First-principles data

When As2S2Sr5 [Cmcm] is calculated with PET-MAD, harmonic, on a structure that the potential relaxed and DFT didn't, the first phononic band gap edge ratio from a machine-learned interatomic potential (upper/lower, 1 when there is no gap) is 1, the zero-point vibrational energy (ZPVE) from a machine-learning interatomic potential is 24.5 meV/atom and the vibrational entropy at 298 K by a learned potential is 351.0 J/(mol K).